With r²SCAN, we obtain for ZrNi4Al8 in I4/mmm a shear modulus μ of 95.0 GPa, an elastic modulus (E) of 234 GPa, a Poisson ratio of 0.23, a density of 5.04 g/cm^3, a B of 147 GPa and a universal anisotropy index A^U of 0.15.